r2SCAN run on La6SbAs3Se2 in C2 finished: cell volume V (24 atoms) = 725.7 Å³, volume per atom = 30.24 Å³